Calculated properties

PBEsol predicts that monoclinic AgAu2Cu2 in No. 12 has a polycrystalline longitudinal elastic wave velocity vl of 3.759 km s⁻¹, a transverse acoustic velocity vT in polycrystalline form of 1.494 km s⁻¹ and a θD from elastic constants of 205.3 K. r2SCAN predicts that BaMnAl6 in P4/mmm has a polycrystalline longitudinal elastic wave velocity vl of 5.148 km s⁻¹, a transverse acoustic velocity vT in polycrystalline form of 2.601 km s⁻¹ and a θD from elastic constants of 314.4 K. PBEsol gives tetragonal Co4FeRe3 in No. 139 a polycrystalline longitudinal elastic wave velocity vl of 5.915 km s⁻¹, a transverse acoustic velocity vT in polycrystalline form of 3.235 km s⁻¹ and a θD from elastic constants of 472.6 K. PBEsol predicts that triclinic Ba4GeS7SeSn in No. 1 has a polycrystalline longitudinal elastic wave velocity vl of 3.292 km s⁻¹, a transverse acoustic velocity vT in polycrystalline form of 1.785 km s⁻¹ and a θD from elastic constants of 195.0 K. PET-OMAD-S (machine-learned potential) predicts that cubic GaNSc3 in No. 221 has a polycrystalline longitudinal elastic wave velocity vl of 7.120 km s⁻¹, a transverse acoustic velocity vT in polycrystalline form of 4.332 km s⁻¹ and a θD from elastic constants of 561.9 K. WC predicts that Sr2AgSb in Fm-3m has a polycrystalline longitudinal elastic wave velocity vl of 3.582 km s⁻¹, a transverse acoustic velocity vT in polycrystalline form of 2.109 km s⁻¹ and a θD from elastic constants of 224.0 K.